DFT results

formula, space group, functional, remark, magnetic moment per formula unit [μB]
La5Ge3, P6_3/mcm, PBE0, -, 0.89
Fe7SnN2, P4/mmm, r²SCAN, -, 17.92
NiScAlS4, Cc, r²SCAN+rVV10, -, 0.00
NaBiO2, C2/c, PBE, -, 0.00
Pu3Br3Cl4, I-43d, r²SCAN+U, -, 17.0
Ca3Bi2I6, R-3m, r²SCAN+rVV10, -, 0.00
Pd(NO3)2, P21/c, r²SCAN+rVV10, -, 0.00
Cr2GaC, P63/mmc, RPBE, in its own antiferromagnetic order, 0.00
LuNiF6, C2/m, r²SCAN+U, -, 1.00
Li3Pb4, P4/mmm, r²SCAN, -, 0.00
LiGdCl4, I4_1/a, r²SCAN, -, 7.00
MgPtIn4, I4/mcm, r²SCAN+rVV10, -, 0.00
cubic PbTiO3, Pm-3m, r²SCAN, -, 0.00
AgCd2GaS4, Pmn21, HSE06+D3, -, 0.00
In8Ge7O24(CO4), Cm, revTPSS, -, 0.00
RaCu2O2, I4_1/amd, r²SCAN, -, 0.00
Co2GeSi, Pmn2_1, revPBE, another spin order may be lower, 0.56
Na6MgCH4Cl8, F-43m, r²SCAN, -, 0.00
Ca2PdSi, P2_1/m, revTPSS, -, 0.00
CsCl-type DyZn, -, r²SCAN, 4f moments left out, 0.13
RbNaCu6S4, P-3m1, r²SCAN, -, 0.00
NiCo2B, Pnma, optB88-vdW, -, 2.31
K2CaMn2Te4, Cm, r²SCAN, -, 0.00
Ba2IrPtO6, Fm-3m, SCAN, "not the ground state; doubtful: a missing or small moment may come from starting with too little spin, or none", 0.00